Calculated properties

formula  symmetry  case  experimental value  theory  remark  result
InGaZnO₄ (IGZO)  P2/m  migration of the argon interstitial, ordered crystalline, q=0  -  DFT-HSE06  -  migration barrier height along [0 1 0] 0.56 eV
Sc2O3  -  Li migration by the interstitial mechanism, bixbyite, charge +1  -  RPA+ on HSE06's orbitals  this method missed its lab check  migration barrier in all three dimensions 0.54 eV
SiC (silicon carbide)  -  migration of the boron interstitial, 3C, q=+1  -  DFT-HSE06  The lowest form's or the saddle's largest moves, in the smaller cell and then in HSE06, add up to over 0.8 Å, so HSE06's value is less sure; this method missed its lab check  migration barrier in all three dimensions 1.18 eV
AlAs (aluminum arsenide)  F4̄3m  migration of the gold interstitial, zinc-blende, q=+1  -  DFT-r2SCAN  -  energy barrier for three-dimensional migration 0.22 eV
InGaAs2  -  C migration by the interstitial mechanism, ordered zinc-blende, charge +2  -  RPA+ on r2SCAN's orbitals  -  migration barrier in the (0 0 1) plane 0.90 eV
BN  F-43m  K migration by the interstitial mechanism, zinc-blende, charge +1  -  DFT-r2SCAN  -  energy barrier for three-dimensional migration 1.49 eV
BeO  P63mc  Co migration by the interstitial mechanism, wurtzite, charge +1, unpaired electrons: 2  -  DFT-HSE06  -  migration barrier in the (0 0 1) plane 0.94 eV
ZnO (zinc oxide)  P6₃mc  migration of the molybdenum interstitial, wurtzite, q=+4, unpaired electrons: 2  -  DFT-HSE06  In r2SCAN a form with the displaced host atom further from the guest, or the host further rearranged, lies up to 0.8 eV below the lowest compact form  migration barrier in the (0 0 1) plane 1.13 eV
chalcopyrite copper gallium diselenide  -  migration of the copper interstitial, ion charge: 1, path: the easiest  -  HSE06 on a learned potential's paths  -  migration barrier 0.12 eV
GaP  -  Sn migration by the interstitial mechanism, zinc-blende, charge +2  -  DFT-HSE06  -  migration barrier in all three dimensions 1.35 eV
Lu₆Ge₄O₁₇  P2/c  lutetium vacancy (V_Lu) diffusion, ion charge: 3, path: the easiest  -  r2SCAN on a learned potential's paths  -  migration barrier 1.75 eV
Si2N2O  Cmc21  C migration by the interstitial mechanism, orthorhombic, charge 0  -  DFT-HSE06  At the highest saddle the closed shell isn't the lowest electronic state  energy barrier for three-dimensional migration 3.59 eV
scandium hafnium nitride (ScHfN₂)  R3̄m  nitrogen vacancy (V_N) diffusion, path: the easiest  -  r2SCAN on a learned potential's paths  -  migration barrier 4.28 eV
rhombohedral BTO  -  barium vacancy (V_Ba) diffusion, ion charge: 2, path: the easiest  -  r2SCAN on a learned potential's paths  -  migration barrier 4.37 eV
Sc₂AsSe  P6₃/mmc  selenium vacancy (V_Se) diffusion, path: the easiest  -  r2SCAN on a learned potential's paths  -  migration barrier 2.46 eV
Al (aluminum)  Fm3̄m  palladium–vacancy pair moving on the aluminum sublattice, fcc  Al (phase not stated): activation energy of diffusion 20.2 kcal/mol (polycrystal, for Pd, 673 to 903 K, radiotracer)  DFT-r2SCAN  -  energy barrier for three-dimensional migration 1.01 eV; highest saddle-point energy for solute jumps 1.01 eV; diffusional activation energy 1.72 eV; energy required to form a vacancy 0.79 eV; solute-vacancy binding energy (positive = attractive) 0.08 eV